We ran r2SCAN+D4 on P4O7Se in P-1 and found that its bulk elastic modulus is 11 GPa.
We ran DFT-r2SCAN on Ca2La2RhPt2 in C2/m and found that its average interband dielectric loss factor ε″ over the 800–2500 nm band is 27.
When Al4N2PAs in Pmm2 is calculated with SG4, the optical reflectivity at a wavelength of 589 nm is 26.84 %, the n at 589 nm is 2.939, the 589 nm extinction coefficient is 0.742, the n at 193 nm is 1.715 and the 193 nm extinction coefficient is 1.809.
When antisite Mg on the Al sublattice ($\mathrm{Mg_{Al}}$) in Al$_2$MgSe$_4$ in R-3m, No. 166 is calculated with r2SCAN+rVV10 with HSE06 band edges (remark: further charges may be stable), the unpaired electron count at charge 0 is 1 and the unpaired electron count at charge -1 is 0.00.
When Sn$_3$Sc$_2$ in Fdd2, No. 43 is calculated with DFT-r2SCAN, the ρλ product along the least favorable axis is 27.3 ×10⁻¹⁶ Ω m².
We ran DFT-r2SCAN on P on Ge's site next to a vacancy of Ge in α-quartz GeO2 in P3121 (remark: P_Ge–v_Ge(-3) may not be converged; P_Ge–v_Ge can rearrange into a lower defect) and found that its metastable (−2/−3) level relative to the valence band maximum is 2.92 eV.
When Ga$_4$LaSr$_2$ in Immm, No. 71 is calculated with DFT-r2SCAN, the L* (CIELAB colour) is 75, the a* is -3, the b* is 2 and the C*$_{ab}$ is 4.
Experiment gives CsDyZnSe3 (Cmcm) a density of 5.59 g/cm³ (orthorhombic, 153 K, X-ray density). We ran r2SCAN+rVV10 on cesium dysprosium zinc selenide (CsDyZnSe3) in Cmcm and found that its shear modulus G is 19.6 GPa, its Young's modulus (Y) is 48.2 GPa, its lateral contraction ratio ν is 0.23, its mass density is 5.61 g/cm³, its bulk modulus B is 28.2 GPa and its A$_U$ is 1.1.
We ran DFT-r2SCAN on NbSnScO$_6$ in P4$_2$nm, No. 102 and found that its refractive index n$_⊥$ for polarisation normal to c is 2.151 and its index of refraction for c-polarized light is 2.280.
We ran optB88-vdW on Mo$_3$VS$_7$Se in Cm, No. 8 (in the TaMo$_3$S$_7$Se lattice) and found that its density of states within about 0.4 eV of the Fermi energy is 0.307 states/eV per atom.
We ran r2SCAN+rVV10 on C$_{24}$H$_{22}$Cl$_2$CoN$_6$O$_2$ in P-1, No. 2 and found that its stiffness coefficient c$_{24}$ is -1.7 GPa, its stiffness coefficient c$_{25}$ is 2.1 GPa, its stiffness coefficient c$_{26}$ is -0.3 GPa, its stiffness coefficient c$_{34}$ is -8.9 GPa, its stiffness coefficient c$_{35}$ is 0.2 GPa and its stiffness coefficient c$_{36}$ is -4.6 GPa.
When Te replacing Sb ($\mathrm{Te_{Sb}}$) in Rb$_2$Sb$_2$Se$_3$S in P1, No. 1 (under growth conditions most conducive to the defect, on the 1a site at (0.57, 0.44, 0.99)) is calculated with r2SCAN+rVV10 with HSE06 band edges, the midgap formation energy is 0.33 eV.